compound; symmetry; system; theory; remark; result
Y2NiRuZn; Imm2; -; r²SCAN; -; "reflectance (450 nm) 56 %; reflectance (550 nm) 50 %; reflectance (633 nm) 50 %; reflectance (650 nm) 51 %"
Y4PTe3; I4/mmm; -; r2SCAN+rVV10; -; states at the Fermi level 0.39 per eV per atom
Sc2GeN; P6_3/mmc; -; r2SCAN+rVV10; -; magnetic moment 0.0 μB per atom
Ni6Al3Si; P21/m; -; r²SCAN; -; "permittivity at 633 nm (ε1) -3.6; permittivity at 633 nm (ε2) 12"
CdAg2SiS4; Pmn2_1; S_Cd; r2SCAN with HSE06 band edges; -; "transition level above valence band (-1/-2) 1.36 eV; transition level below conduction band (-1/-2) 0.84 eV"
NiPt2; I4_1/amd; (001) slab, d_slab = 22.8 Å; MS-B86bl; doubtful; work function 5.3 eV
α-HgI2; P42/nmc; -; r2SCAN + spin-orbit coupling; -; "valence spin splitting 0.00 meV; valence spin splitting coefficient α 0.00 eV Å; conduction spin splitting 0.00 meV; conduction spin splitting coefficient α 0.00 eV Å"
L12 Pd3V; -; under uniaxial strain of +2.25% in the [111] direction, other dimensions fixed; r²SCAN; "not the ground state; doubtful"; energy relative to the unstrained cell 7.336 meV/atom
strontium iodide; Pnma; -; r2SCAN+rVV10; -; "rms displacement along one axis at 0 K (Sr) 0.049 Å; rms displacement along one axis at 0 K (I) 0.047 Å"
La2Pd4ZnSb3; P-4m2; -; r²SCAN; -; "absorption of a small sphere in water (400 to 700 nm) 20 μm²/μm³; absorption of a small sphere in water (700 to 1350 nm) 8.4 μm²/μm³"
orthorhombic SrSnO3 (010) grown on cubic SrTiO3 (100); -; -; r2SCAN+rVV10; -; "work of separation 2.97 J/m²; shortest distance across 1.95 Å; interface dipole -2.65 eV"
In3AuLa6; Pnnm; -; r²SCAN; -; "electrons per atom (filled shells, La 5d) 2.2; band centre from the Fermi level (filled shells, La 5d) -1.52 eV; electrons per atom (filled shells, La 4f) 0.1; band centre from the Fermi level (filled shells, La 4f) -1.04 eV; electrons per atom (filled shells, Au 5d) 9.4; band centre from the Fermi level (filled shells, Au 5d) -5.21 eV"